First-principles data

## Pd8As2P (C2/m)
r²SCAN results
energy above hull: 28 meV/atom
cohesive energy: 4.21 eV/atom
states at Fermi level: 0.28 per eV per atom
unenhanced Sommerfeld coefficient: 7.2 mJ/(mol K²)
density: 10.31 g/cm³

## Mg<sub>2</sub>Sb (C2/m, no. 12)
r²SCAN results
energy above hull: 140 meV/atom
cohesive energy: 2.28 eV/atom
states at Fermi level: 0.31 per eV per atom
unenhanced Sommerfeld coefficient: 2.19 mJ/(mol K²)
density: 3.95 g/cm³
formation energy with spin-orbit coupling: -0.290 eV/atom

## Pb<sub>2</sub>La<sub>4</sub>I<sub>3</sub> (P-3m1, no. 164)
r²SCAN+rVV10 results
energy above hull: 14 meV/atom
cohesive energy: 4.31 eV/atom
states at Fermi level: 0.28 per eV per atom
unenhanced Sommerfeld coefficient: 6.03 mJ/(mol K²)
density: 6.51 g/cm³
formation energy with spin-orbit coupling: -1.272 eV/atom

## Rh<sub>2</sub>IrGa<sub>8</sub> (C2/m, no. 12)
r²SCAN results
energy above hull: 65 meV/atom
cohesive energy: 4.11 eV/atom
states at Fermi level: 0.30 per eV per atom
unenhanced Sommerfeld coefficient: 7.7 mJ/(mol K²)
density: 9.17 g/cm³
formation energy with spin-orbit coupling: -0.399 eV/atom

## CuAg<sub>4</sub> (P4/nmm, no. 129)
r²SCAN results
energy above hull: 32 meV/atom
cohesive energy: 3.04 eV/atom
states at Fermi level: 0.26 per eV per atom
unenhanced Sommerfeld coefficient: 3.10 mJ/(mol K²)
density: 10.2 g/cm³

## Au2ZnIn (P4mm)
r²SCAN results
energy above hull: 74 meV/atom
cohesive energy: 2.86 eV/atom
states at Fermi level: 0.24 per eV per atom
unenhanced Sommerfeld coefficient: 2.24 mJ/(mol K²)
density: 12.91 g/cm³
formation energy with spin-orbit coupling: -0.186 eV/atom

## SrIr<sub>2</sub>GeSi (P4/nmm, no. 129)
r²SCAN results
energy above hull: 64 meV/atom
cohesive energy: 5.70 eV/atom
states at Fermi level: 0.45 per eV per atom
unenhanced Sommerfeld coefficient: 5.30 mJ/(mol K²)
density: 10.52 g/cm³
formation energy with spin-orbit coupling: -0.768 eV/atom

## TaPd2 (Immm)
r²SCAN results
energy above hull: 0.0 meV/atom
cohesive energy: 5.84 eV/atom
states at Fermi level: 0.57 per eV per atom
unenhanced Sommerfeld coefficient: 4.02 mJ/(mol K²)
density: 14.03 g/cm³
formation energy with spin-orbit coupling: -0.455 eV/atom

## CaLaPd2In4 (Amm2)
r²SCAN results
energy above hull: 0.0 meV/atom
cohesive energy: 3.72 eV/atom
states at Fermi level: 0.44 per eV per atom
unenhanced Sommerfeld coefficient: 8.40 mJ/(mol K²)
density: 7.58 g/cm³

## FeCo (Imma)
r²SCAN results
energy above hull: 54 meV/atom
cohesive energy: 4.86 eV/atom
states at Fermi level: 0.46 per eV per atom
unenhanced Sommerfeld coefficient: 2.16 mJ/(mol K²)
density: 8.37 g/cm³
measured: FeCo (phase not stated): density 8.3 g/cm³ (Permendur, nominal 50% Co)

## HfZrFe (C2/m, no. 12)
r²SCAN results
energy above hull: 148 meV/atom
cohesive energy: 5.57 eV/atom
states at Fermi level: 0.73 per eV per atom
unenhanced Sommerfeld coefficient: 5.19 mJ/(mol K²)
density: 9.61 g/cm³
formation energy with spin-orbit coupling: -0.001 eV/atom

## Sc<sub>4</sub>Rh<sub>2</sub>PdAg (R-3m, no. 166)
r²SCAN results
energy above hull: 31 meV/atom
cohesive energy: 5.05 eV/atom
states at Fermi level: 0.57 per eV per atom
unenhanced Sommerfeld coefficient: 10.72 mJ/(mol K²)
density: 7.05 g/cm³

## BaAgCu<sub>2</sub>Cl<sub>6</sub> (P-1, no. 2)
r²SCAN+rVV10 results
energy above hull: 50 meV/atom
cohesive energy: 3.52 eV/atom
states at Fermi level: 0.40 per eV per atom
unenhanced Sommerfeld coefficient: 9.5 mJ/(mol K²)
density: 4.01 g/cm³

## Pd<sub>3</sub>PtCu<sub>6</sub> (P2<sub>1</sub>/m, no. 11)
r²SCAN results
energy above hull: 15 meV/atom
cohesive energy: 4.26 eV/atom
states at Fermi level: 0.24 per eV per atom
unenhanced Sommerfeld coefficient: 5.6 mJ/(mol K²)
density: 11.49 g/cm³
formation energy with spin-orbit coupling: -0.118 eV/atom

## Ti<sub>4</sub>Nb<sub>2</sub>C<sub>3</sub>Sb<sub>3</sub> (C2/c, no. 15)
r²SCAN results
energy above hull: 20 meV/atom
cohesive energy: 5.86 eV/atom
states at Fermi level: 0.52 per eV per atom
unenhanced Sommerfeld coefficient: 14.6 mJ/(mol K²)
density: 7.05 g/cm³
formation energy with spin-orbit coupling: -0.689 eV/atom

## Ca2ZnBi2 (Ibam)
r²SCAN+rVV10 results
energy above hull: 21 meV/atom
cohesive energy: 3.01 eV/atom
states at Fermi level: 0.07 per eV per atom
unenhanced Sommerfeld coefficient: 0.80 mJ/(mol K²)
density: 6.35 g/cm³
formation energy with spin-orbit coupling: -0.753 eV/atom

## YPtAl (Pnma)
r²SCAN results
energy above hull: 0.0 meV/atom
cohesive energy: 5.71 eV/atom
states at Fermi level: 0.47 per eV per atom
unenhanced Sommerfeld coefficient: 3.33 mJ/(mol K²)
density: 8.78 g/cm³
formation energy with spin-orbit coupling: -1.235 eV/atom

## TiMnCu<sub>4</sub>In<sub>2</sub> (P4/mmm, no. 123)
r²SCAN results
energy above hull: 26 meV/atom
cohesive energy: 3.64 eV/atom
states at Fermi level: 0.40 per eV per atom
unenhanced Sommerfeld coefficient: 7.44 mJ/(mol K²)
density: 8.21 g/cm³

## Sc<sub>6</sub>Ru<sub>5</sub>Si (Cmmm, no. 65)
r²SCAN results
energy above hull: 32 meV/atom
cohesive energy: 5.66 eV/atom
states at Fermi level: 0.49 per eV per atom
unenhanced Sommerfeld coefficient: 13.7 mJ/(mol K²)
density: 6.75 g/cm³

## PdPt<sub>2</sub>Cu<sub>6</sub> (R-3m, no. 166)
r²SCAN results
energy above hull: 78 meV/atom
cohesive energy: 4.39 eV/atom
states at Fermi level: 0.37 per eV per atom
unenhanced Sommerfeld coefficient: 7.83 mJ/(mol K²)
density: 12.56 g/cm³
formation energy with spin-orbit coupling: -0.068 eV/atom

## V<sub>3</sub>GaN (Cmcm, no. 63)
r²SCAN results
energy above hull: 4 meV/atom
cohesive energy: 5.10 eV/atom
states at Fermi level: 0.49 per eV per atom
unenhanced Sommerfeld coefficient: 5.80 mJ/(mol K²)
density: 6.64 g/cm³

## Y4GeSe3 (I4/mmm)
r²SCAN results
energy above hull: 0.0 meV/atom
cohesive energy: 5.37 eV/atom
states at Fermi level: 0.33 per eV per atom
unenhanced Sommerfeld coefficient: 6.24 mJ/(mol K²)
density: 5.66 g/cm³

## Zr<sub>5</sub>Fe<sub>4</sub>Ag (P4/mmm, no. 123)
r²SCAN results
energy above hull: 111 meV/atom
cohesive energy: 5.04 eV/atom
states at Fermi level: 0.54 per eV per atom
unenhanced Sommerfeld coefficient: 12.7 mJ/(mol K²)
density: 7.66 g/cm³

## eta-Ti<sub>3</sub>NiAl<sub>2</sub>O
r²SCAN results
energy above hull: 0.0 meV/atom
cohesive energy: 5.36 eV/atom
states at Fermi level: 0.52 per eV per atom
unenhanced Sommerfeld coefficient: 8.54 mJ/(mol K²)
density: 4.99 g/cm³

## Sr<sub>2</sub>CaAg<sub>9</sub> (R-3m, no. 166)
r²SCAN results
energy above hull: 42 meV/atom
cohesive energy: 2.82 eV/atom
states at Fermi level: 0.34 per eV per atom
unenhanced Sommerfeld coefficient: 9.7 mJ/(mol K²)
density: 7.37 g/cm³

## LaHfIr (P4/nmm, no. 129)
r²SCAN results
energy above hull: 0.0 meV/atom
cohesive energy: 6.58 eV/atom
states at Fermi level: 1.14 per eV per atom
unenhanced Sommerfeld coefficient: 8.04 mJ/(mol K²)
density: 11.53 g/cm³
formation energy with spin-orbit coupling: -0.780 eV/atom

## CmIr<sub>2</sub>P<sub>2</sub> (P4/nmm, no. 129)
r²SCAN results
energy above hull: 0.0 meV/atom
cohesive energy: 6.00 eV/atom
states at Fermi level: 0.33 per eV per atom
unenhanced Sommerfeld coefficient: 0.95 ×10⁻⁴ k_B/K per atom
density: 14.09 g/cm³
net moment: 0.00 μB per formula unit

## YMg<sub>8</sub>Ag<sub>4</sub> (I4/mmm, no. 139)
r²SCAN results
energy above hull: 11 meV/atom
cohesive energy: 2.42 eV/atom
states at Fermi level: 0.47 per eV per atom
unenhanced Sommerfeld coefficient: 14.3 mJ/(mol K²)
density: 4.43 g/cm³

## TaNb<sub>6</sub>Ni<sub>6</sub> (R-3m, no. 166)
r²SCAN results
energy above hull: 0.0 meV/atom
cohesive energy: 5.95 eV/atom
states at Fermi level: 0.89 per eV per atom
unenhanced Sommerfeld coefficient: 27.3 mJ/(mol K²)
density: 9.73 g/cm³
formation energy with spin-orbit coupling: -0.226 eV/atom

## AgAl3(BO3)4 (R32)
r²SCAN results
energy above hull: 59 meV/atom
cohesive energy: 6.13 eV/atom
states at Fermi level: 0.11 per eV per atom
unenhanced Sommerfeld coefficient: 5.0 mJ/(mol K²)
density: 3.94 g/cm³

## La<sub>4</sub>SnSbO (Cmcm, no. 63)
r²SCAN+rVV10 results
energy above hull: 41 meV/atom
cohesive energy: 5.36 eV/atom
states at Fermi level: 0.57 per eV per atom
unenhanced Sommerfeld coefficient: 9.31 mJ/(mol K²)
density: 6.61 g/cm³
formation energy with spin-orbit coupling: -1.648 eV/atom

## Ti<sub>2</sub>AuC (R-3m, no. 166)
r²SCAN results
energy above hull: 31 meV/atom
cohesive energy: 5.84 eV/atom
states at Fermi level: 0.77 per eV per atom
unenhanced Sommerfeld coefficient: 7.28 mJ/(mol K²)
density: 9.11 g/cm³
formation energy with spin-orbit coupling: -0.747 eV/atom